DFT results

The (100) surface of V6GeSb (space group Pm-3) (ending in half a plane of V over V2Ge) was studied in DFT (r2SCAN), where its vacuum work function equals 3.96 eV.
Within r2SCAN + spin-orbit coupling, monoclinic Cu2SiS3 (space group Cc) is found to have an intrinsic σ/τ at 900 K of 0.00040 ×10¹⁸ per Ω m s.
Within DFT (r2SCAN), RhAgZn2 (space group P4/mmm) is found to have an average partial charge on rhodium by Bader partitioning of -0.58 e, an average partial charge on silver by Bader partitioning of -0.21 e and an average partial charge on zinc by Bader partitioning of 0.39 e.
The (100) surface of La4O4Se2S (space group Amm2) (ending in half a plane of LaO over Se) was studied in DFT (r2SCAN), where its calculated band gap at the surface equals 1.42 eV.
PbTiF6 (space group Fm-3m) (+1.5% uniaxial strain along [001]) was studied in HISS, where its calculated band gap equals 6.08 eV.
Nb4Mo3Re (space group Pmmm) was studied in DFT (r2SCAN), where its hyperbolic bandwidth equals 0.00 eV and its mean imaginary part of the interband dielectric function from 800 to 2500 nm equals 34.
Within DFT (r2SCAN), the (110) surface plane of PbMg8Hf7F48 (space group Fm-3m) is found to have a surface energy per unit area of 1.11 J/m^2.
Within DFT (r2SCAN), Ca3TcO6 (space group R-3) is found to have an average partial charge on calcium by Bader partitioning of 1.59 e, an average partial charge on technetium by Bader partitioning of 2.56 e and an average partial charge on oxygen by Bader partitioning of -1.22 e.
Within DFT (r2SCAN), CdIn2TiO6 (space group R3) is found to have a total magnetic moment per atom of 0.00 μB/atom.
Within DFT (r2SCAN), SrZn(OH)4·H2O (space group P-1) is found to have an average on-site IFC (Sr) of 123 N/m, an average on-site IFC (Zn) of 199 N/m, an average on-site IFC (O) of 388 N/m and an average on-site IFC (H) of 260 N/m.
Within DFT-PBEsol, a neutral Sn-on-In antisite in In2SnBr2I2 (space group P-1) (35-atom cell, from the pure elements) is found to have a formation energy E_f of 0.99 eV.
Fm-3m Cu(111) on Fdd2 PtF4(110) was studied in r2SCAN+rVV10, where its shortest film–substrate distance equals 1.98 Å and its interfacial dipole equals -2.68 eV.
Within DFT (r2SCAN), Li5Pd3H5 (space group P4/mmm) is found to have a bulk modulus K of 48 GPa.
Within HSE06+BSE, cubic sodium niobium oxide is found to have an electron–hole binding energy of the lowest direct excitonic state of 0.301 eV, an energy of the first bright exciton of 3.531 eV and a 589 nm refractive index with excitonic contributions included of 2.499.
Ta2Te (space group P4/nmm) was studied in rev-vdW-DF2, where its total magnetic moment per atom equals 0.00 μB/atom.
La3PdAg3 (space group Imm2) was studied in DFT (r2SCAN) (remark: metallic, and in good metals electrons carry most of the heat), where its bulk/shear modulus ratio equals 4.70, its longitudinal sound velocity equals 3.02 km/s, its vt equals 1.23 km/s, its mean sound velocity vm equals 1.39 km/s, its Debye temperature (ΘD) equals 138 K and its lower limit of lattice thermal conductivity equals 0.34 W/(m·K).